| crystal | space group | case | method | result |
|---|---|---|---|---|
| rhombohedral La2CoMnO6 (11-20) surface | - | top layer O, then O and O | r2SCAN+U | moment within spheres of topmost atoms (Mn) 2.67 μB; moment within spheres of topmost atoms (Co) 2.47 μB |
| Sr4Ru3O10 | Cmce | (110) surface, ending in O (out of RuO) over SrO2, Ru (out of RuO) and SrO2 | r²SCAN | moment within spheres of topmost atoms (Ru) 1.09 μB |
| VPd6In (101) surface | P4/mmm | top layer a half-occupied layer of PdIn, then Pd | r²SCAN | moment within spheres of topmost atoms (V) 1.50 μB |